According to r2SCAN, Zr8Co2Pd (#12) has an E_above_hull of 84 meV/atom, a cohesive energy of 5.54 eV per atom, a N(EF) of 0.82 per eV per atom, a bare linear specific-heat coefficient γb of 21.2 mJ/(mol K²) and a density ρ of 7.18 g/cm^3.

At the r2SCAN level, Yb2PtGe6 (#38) shows an E_above_hull of 112 meV/atom, a cohesive energy of 4.14 eV per atom, a N(EF) of 0.62 per eV per atom, a bare linear specific-heat coefficient γb of 13.05 mJ/(mol K²), a density ρ of 8.94 g/cm^3 and an E_form (SOC) of -0.478 eV per atom.